Within r²SCAN, Al2 Y1 Zn1 [Cmcm] is found to have a mean atoms-in-molecules (AIM) charge on Y of 1.54 e and a mean atoms-in-molecules (AIM) charge on Al of 0.17 e. Within r²SCAN, the 151Eu Mössbauer spectrum of Cu1 Eu1 P1 [P6_3/mmc] is found to have a europium isomer shift referenced to EuF3 of -8.7 mm/s, a quadrupole coupling eQV_zz at the Eu site of -5.68 mm/s, a Eu-site Vzz of -4.52 ×10²¹ V/m² and an asymmetry parameter η of the Eu EFG tensor of 0.00.